We ran r2SCAN+rVV10 on Na2RbCs3As2 (space group P3m1) and found that its rubidium electric field gradient (Vzz) is 0.00 ×10²¹ V/m².
When Zr6CI12 (space group R-3) is calculated with r2SCAN+rVV10, the zirconium electric field gradient (Vzz) is -2.14 ×10²¹ V/m², the (Vxx − Vyy)/Vzz at the Zr site is 0.76, the Zr quadrupolar coupling magnitude is 9.11 MHz, the highest NQR transition frequency for Zr is 2.51 MHz, the carbon electric field gradient (Vzz) is 0.01 ×10²¹ V/m² and the (Vxx − Vyy)/Vzz at the C site is 0.00.